Simulation summary

According to r²SCAN with HSE06's shift, a-SnO2-GeO2-Ga2O3 (molar ratio 76.3:16.1:7.5) (remark: a learned potential made the glass) has a refractive index (633 nm) of 2.021. According to r²SCAN with HSE06's shift, amorphous C33H28Si27N12 at 2.450 g/cm³ (remark: a learned potential made the glass; this method failed a lab check: refractive index) has a refractive index (633 nm) of 2.336. According to r²SCAN with HSE06's shift, amorphous Si57N28H15 at 2.643 g/cm³ (remark: a learned potential made the glass; this method failed a lab check: refractive index) has a refractive index (633 nm) of 3.259.